Simulation summary

[r²SCAN] Ta₂BP (P6₃/mmc): E_above_hull = 22 meV/atom, cohesive energy = 7.31 eV/atom, electronic DOS g(E_F) = 0.21 per eV per atom, bare Sommerfeld coefficient = 1.96 mJ/(mol K²), density = 12 g/cm3, formation energy per atom including spin-orbit coupling = -0.935 eV/atom
[r²SCAN] Ta₈Nb₂Au (C2/m): E_above_hull = 15 meV/atom, cohesive energy = 7.31 eV/atom, electronic DOS g(E_F) = 0.81 per eV per atom, bare Sommerfeld coefficient = 21.0 mJ/(mol K²), density = 15.44 g/cm3, formation energy per atom including spin-orbit coupling = -0.053 eV/atom
[r²SCAN] Hf₃V₂Ga₆ (Pmmn): E_above_hull = 6 meV/atom, cohesive energy = 4.63 eV/atom, electronic DOS g(E_F) = 0.41 per eV per atom, bare Sommerfeld coefficient = 10.7 mJ/(mol K²), density = 9.54 g/cm3, formation energy per atom including spin-orbit coupling = -0.494 eV/atom
[r²SCAN] YMg₁₁Cu (C2/m): E_above_hull = 22 meV/atom, cohesive energy = 2.10 eV/atom, electronic DOS g(E_F) = 0.36 per eV per atom, bare Sommerfeld coefficient = 11.0 mJ/(mol K²), density = 2.42 g/cm3